beryl (Be3Al2Si6O18), at 300 K by r²SCAN -> 50% thermal conductivity accumulation frequency at 100 nm grain size 111 cm^-1, 90% thermal conductivity accumulation frequency at 100 nm grain size 304 cm^-1
Ga3Y2Ge2 [C2/m] by r²SCAN -> B_0 77 GPa